Simulation summary

With r2SCAN, we obtain for monoclinic KAsSe$_2$ [Cc, monoclinic] a volume of the conventional unit cell of 518.2 Å³ and a number of atoms in the cell of 16.
Calculations on trigonal AgNaB$_2$H$_8$ [P3m1, trigonal] with PET-OMAD-S (machine-learned potential) yield a conventional cell volume (Z = 1) of 134.6 Å³.